compound & space group & case & functional & remark & result \\
\hline
Ca2Ta2O7 & C2/m & Ni on Ta's site & r2SCAN with HSE06 band edges & further charges may be stable & unpaired electron number in the q = +1 state 2; unpaired electron number in the q = -2 state 3; unpaired electron number in the q = -3 state 2 \\
spinel ZIS & - & point defect Inᵢ & r2SCAN with HSE06 band edges & further charges may be stable & unpaired electron number in the q = +3 state 0.00; unpaired electron number in the q = +2 state 1; unpaired electron number in the q = +1 state 0.00; unpaired electron number in the q = -1 state 0.00 \\
monoclinic CaV₂O₆ (calcium metavanadate) & C2/m, No. 12 & point defect Hᵢ & r2SCAN with HSE06 band edges & - & unpaired electron number in the q = +1 state 0.00; unpaired electron number in the q = 0 state 1 \\
1T-hafnium diselenide & P-3m1, No. 164 & point defect Nb_Hf & r2SCAN+rVV10 with HSE06 band edges & - & unpaired electron number in the q = +1 state 0.00; unpaired electron number in the q = 0 state 1; unpaired electron number in the q = -1 state 2 \\
zircon-type calcium chromate & - & point defect Li_Ca & r2SCAN with HSE06 band edges & further charges may be stable & unpaired electron number in the q = 0 state 1; unpaired electron number in the q = -1 state 0.00 \\
orthorhombic Y₂ZnS₄ & Pnma, No. 62 & point defect V_Zn & r2SCAN with HSE06 band edges & - & unpaired electron number in the q = +4 state 0.00; unpaired electron number in the q = +3 state 1; unpaired electron number in the q = +2 state 0.00; unpaired electron number in the q = -1 state 1; unpaired electron number in the q = -2 state 0.00 \\
Mg2Al2S5 & P-3m1 & Al vacancy & r2SCAN+rVV10 with HSE06 band edges & further charges may be stable & unpaired electron number in the q = +1 state 0.00; unpaired electron number in the q = 0 state 1; unpaired electron number in the q = -1 state 0.00; unpaired electron number in the q = -3 state 0.00 \\
orthorhombic Ca₂SiSe₄ & Pnma, No. 62 & point defect Siᵢ & r2SCAN+rVV10 with HSE06 band edges & - & unpaired electron number in the q = +4 state 0.00; unpaired electron number in the q = +2 state 0.00; unpaired electron number in the q = 0 state 0.00; unpaired electron number in the q = -1 state 1; unpaired electron number in the q = -2 state 0.00 \\
tetragonal ordered BeTe₀.₅Se₀.₅ & I-42d, No. 122 & point defect F_Te & r2SCAN with HSE06 band edges & - & unpaired electron number in the q = +1 state 0.00; unpaired electron number in the q = 0 state 1; unpaired electron number in the q = -1 state 0.00 \\
α-arsenic selenide & - & point defect Se_As, Wyckoff position 4e at (0.37, 0.2, 0.76) & r2SCAN+rVV10 with HSE06 band edges & - & unpaired electron number in the q = +1 state 0.00; unpaired electron number in the q = 0 state 1; unpaired electron number in the q = -1 state 0.00 \\
cubic Ba₂AlNbO₆ (barium aluminum niobate) & Fm-3m, No. 225 & point defect W_Nb & r2SCAN with HSE06 band edges & further charges may be stable & unpaired electron number in the q = +1 state 0.00; unpaired electron number in the q = 0 state 1; unpaired electron number in the q = -1 state 2; unpaired electron number in the q = -2 state 3 \\
PdF4 & Fdd2 & interstitial H & r2SCAN with HSE06 band edges & - & unpaired electron number in the q = +1 state 0.00; unpaired electron number in the q = 0 state 1 \\